Calculated properties

Crystal & Symmetry & Method & Result \\
\hline
Zr$_{6}$AlO & R$\bar{3}$, #148 & SevenNet-0 (machine-learned potential) & unit cell volume (hexagonal axes) 482.2 Å³; number of formula units Z 3 \\
2H-carborundum & P6$_{3}$mc, #186 & DFT-LDA & unit cell volume 40.33 Å³; number of formula units Z 2 \\